Calculated properties

* tetragonal CsLiPb2Cl6 (space group P4/mmm, No. 123): DFT-PBE conventional cell volume 369.4 Å³, number of formula units Z 1, volume per atom 36.94 Å³
* B2 rhodium aluminide: PET-OMAD-S (machine-learned potential) conventional cell volume (Z = 1) 26.19 Å³
* RbAuO2 (space group Cmcm): DFT-PBEsol conventional cell volume (16 atoms) 344.6 Å³
* rhombohedral RbInC2O6 (space group R-3, No. 148): DFT (LDA) conventional cell volume (hexagonal axes) 406.0 Å³, number of formula units Z 3
* hexagonal tungsten disilicide (space group P6/mmm, No. 191): DFT-PBE conventional cell volume 42.36 Å³, number of formula units Z 1, volume per atom 14.12 Å³
* Ba3P2F4 (space group C222): DFT (r2SCAN) conventional cell volume 846.4 Å³, number of atoms in the cell 36
* C12H13BrO2 (space group C2): r2SCAN+rVV10 conventional cell volume 1062 Å³, number of formula units Z 4
* BaAsTeO6 (space group P312): DFT (r2SCAN) conventional cell volume 137.6 Å³, number of atoms in the cell 9
* FeSi-type cobalt monogermanide: DFT-PBE conventional cell volume 99.61 Å³, number of formula units Z 4, volume per atom 12.45 Å³
* tetragonal LiCdPS4 (space group I-4, No. 82): SevenNet-0 (machine-learned potential) conventional cell volume (14 atoms) 337.8 Å³
* cubic AlPt3: DFT-PBEsol conventional cell volume (Z = 1) 58.13 Å³
* tetragonal Ta6WPt (space group I4/mmm, No. 139): r2SCAN-L conventional cell volume 280.0 Å³, number of atoms in the cell 16